{"formula": "C₁₀H₁₂CdN₂O₈S₂", "sg": "#14", "xc": "r2SCAN+rVV10", "unit-cell volume (Z = 2) [Å³]": 706.3, "volume per atom [Å³]": 10.09}
{"formula": "TaMo₄Ni", "sg": "#156", "xc": "DFT (PBEsol)", "cell volume (Z = 1) [Å³]": 91.38}
{"formula": "KNaSe₂", "sg": "#113", "xc": "r2SCAN+rVV10", "volume of the unit cell [Å³]": 267.1, "number of formula units Z": 2}
{"formula": "KCu2SiS4", "sg": "Pbcm", "xc": "r2SCAN meta-GGA", "unit-cell volume (Z = 4) [Å³]": 754.9, "volume per atom [Å³]": 23.59}
{"formula": "V₆Au", "sg": "#148", "xc": "PET-OMAD-S (machine-learned potential)", "unit cell volume (hexagonal axes) [Å³]": 283.1, "number of formula units Z": 3}
{"formula": "NdBiSbO₄Cl", "sg": "#139", "xc": "DFT (PBEsol)", "volume of the conventional unit cell (Z = 4) [Å³]": 517.2}
{"formula": "In(SeO₄)(OH)", "sg": "#14", "xc": "HSE06+D3", "unit-cell volume [Å³]": 403.5, "number of formula units Z": 4}
{"formula": "D03 Mg₃La", "xc": "r2SCAN meta-GGA", "cell volume V [Å³]": 419.9, "number of formula units Z": 4}
{"formula": "Cu₂HgGeS₂Te₂", "sg": "#42", "xc": "DFT (PBEsol)", "volume of the conventional unit cell (32 atoms) [Å³]": 753.1}
{"formula": "MnFe₂Si", "sg": "#166", "xc": "DFT (PBE)", "remark": "doubtful", "unit cell volume (hexagonal axes) [Å³]": 131.0, "number of formula units Z": 3, "volume per atom [Å³]": 10.92}
{"formula": "LiGdHfO4", "sg": "Pnnm", "xc": "r2SCAN+rVV10", "cell volume (28 atoms) [Å³]": 348.0}
{"formula": "SiGe9", "sg": "Imm2", "xc": "RPBE", "unit cell volume [Å³]": 483.6, "number of formula units Z": 2}
{"formula": "Ta₅W₄B₂", "sg": "#59", "xc": "r2SCAN meta-GGA", "volume of the unit cell [Å³]": 323.4, "number of formula units Z": 2}
{"formula": "Y₂InGaGe", "sg": "#26", "xc": "r2SCAN meta-GGA", "conventional cell volume [Å³]": 226.2, "number of atoms in the cell": 10}
{"formula": "In₂Al₂PSb₂As", "sg": "#25", "xc": "HSE06 hybrid DFT", "cell volume V [Å³]": 223.2, "number of formula units Z": 1}
{"formula": "Rh₁₀SnGe₅", "sg": "#6", "xc": "r2SCAN meta-GGA", "volume of the conventional unit cell [Å³]": 230.7, "number of formula units Z": 1, "volume per atom [Å³]": 14.42}
{"formula": "w-boron nitride", "xc": "DFT (PBE)", "cell volume V [Å³]": 23.85, "number of atoms in the cell": 4, "volume per atom [Å³]": 5.964}
{"formula": "Ag₃ZnO₂", "sg": "#157", "xc": "r2SCAN meta-GGA", "unit-cell volume (Z = 12) [Å³]": 1012, "volume per atom [Å³]": 14.05}
{"formula": "Sr₂SBr₂", "sg": "#166", "xc": "rVV10", "cell volume (hexagonal axes) [Å³]": 488.5, "number of atoms in the cell": 15, "volume per atom [Å³]": 32.57}
{"formula": "BaSCl", "sg": "C2/m", "xc": "HSE06 hybrid DFT", "cell volume [Å³]": 366.8, "number of atoms in the cell": 12, "volume per atom [Å³]": 30.57}
{"formula": "TiCr5Tl2", "sg": "P-4m2", "xc": "OFR2", "volume of the unit cell [Å³]": 114.9, "number of atoms in the cell": 8, "volume per atom [Å³]": 14.36}
{"formula": "YScN₂", "sg": "#156", "xc": "MACE-MPA-0 (machine-learned potential)", "remark": "doubtful", "unit cell volume [Å³]": 61.75, "number of atoms in the cell": 4}
{"formula": "Re₄S₅Se₃", "sg": "#6", "xc": "optB88-vdW", "cell volume [Å³]": 231.6, "number of formula units Z": 1}
{"formula": "HfSnTe₂Se₂", "sg": "#5", "xc": "r2SCAN meta-GGA", "unit cell volume (12 atoms) [Å³]": 441.2}